ScPt2In2 [Pmmn, #59] | Meep, on r2SCAN+rVV10 | wire-grid polarizer extinction ratio at 193 nm 18.5 dB | transmission of the wire grid at 193 nm 29 %
FeCo3Al2 [P4/mmm, #123] | Meep, on r2SCAN+rVV10 | wire-grid polarizer extinction ratio at 193 nm 26.5 dB | transmission of the wire grid at 193 nm 28 %
Al4C2SeS [I-4] | Meep, on r2SCAN with the gap of HSE06 | wire-grid polarizer extinction ratio at 193 nm 29.1 dB | transmission of the wire grid at 193 nm 30 %
BiCu2O4 [Imma] | Meep, on r2SCAN+U | wire-grid polarizer extinction ratio at 193 nm 22.8 dB | transmission of the wire grid at 193 nm 35 %
Ni3Fe2(SeO3)6·2H2O [P-1, #2] | Meep, on r2SCAN+U with the gap of HSE06 | wire-grid polarizer extinction ratio at 193 nm 22.0 dB | transmission of the wire grid at 193 nm 33 %
ordered In0.8Ga0.2N [I-4, #82], gap: HSE06, wavelength: 193, period: 100, width: 30, height: 150 | Meep, on r2SCAN with the gap of HSE06 | wire-grid polarizer extinction ratio at 193 nm 36.3 dB | transmission of the wire grid at 193 nm 25 %
Hf3PSe3 [I4132, #214] | Meep, on r2SCAN+rVV10 with the gap of HSE06 | wire-grid polarizer extinction ratio at 193 nm 28.7 dB | transmission of the wire grid at 193 nm 28 %
ReB3 [P-6m2, #187], gap: HSE06, wavelength: 193, period: 100, width: 30, height: 150 | Meep, on PBEsol | wire-grid polarizer extinction ratio at 193 nm 31.4 dB | transmission of the wire grid at 193 nm 26 %